{"formula": "ZnAuMn3", "sg": "I4mm, no. 107", "xc": "r2SCAN", "unit-cell volume [Å³]": 151.1, "number of formula units Z": 2, "volume per atom [Å³]": 15.11}
{"formula": "LaRuSi", "sg": "P4/nmm", "xc": "r2SCAN", "unit-cell volume [Å³]": 129.7, "number of atoms in the cell": 6}
{"formula": "NiAs-type nickel monosulfide", "xc": "vdW-DF2", "unit-cell volume [Å³]": 61.80, "number of formula units Z": 2, "volume per atom [Å³]": 15.45}
{"formula": "CdMg3CaTe5", "sg": "R3m, no. 160", "xc": "r2SCAN", "unit-cell volume (hexagonal axes) [Å³]": 1081, "number of formula units Z": 3}
{"formula": "lithium pyrosilicate", "sg": "P-421m, no. 113", "xc": "r2SCAN", "unit-cell volume [Å³]": 285.9, "number of formula units Z": 2, "volume per atom [Å³]": 9.530}
{"formula": "Sc4NbS8", "sg": "R-3m", "xc": "r2SCAN", "unit-cell volume (hexagonal axes) [Å³]": 804.6, "number of formula units Z": 3, "volume per atom [Å³]": 20.63}
{"formula": "IrAuO2", "sg": "P63/mmc, no. 194", "xc": "LAK", "unit-cell volume (8 atoms) [Å³]": 111.6}
{"formula": "Hf5Te", "sg": "C2/m, no. 12", "xc": "r2SCAN", "unit-cell volume [Å³]": 265.9, "number of atoms in the cell": 12, "volume per atom [Å³]": 22.16}
{"formula": "Cd4Hg4TeS7", "sg": "P1", "xc": "PET-OMat-S (machine-learned potential)", "unit-cell volume [Å³]": 443.4, "number of formula units Z": 1, "volume per atom [Å³]": 27.71}
{"formula": "Sn5Si3", "sg": "Cm, no. 8", "xc": "r2SCAN+SOC", "unit-cell volume (16 atoms) [Å³]": 465.0}
{"formula": "Ir3Ti", "sg": "P63/mmc, no. 194", "xc": "MACE-MPA-0 (machine-learned potential)", "unit-cell volume (8 atoms) [Å³]": 115.7}
{"formula": "ZrWC2", "sg": "P63/mmc", "xc": "r2SCAN", "unit-cell volume [Å³]": 184.6, "number of formula units Z": 4, "volume per atom [Å³]": 11.54}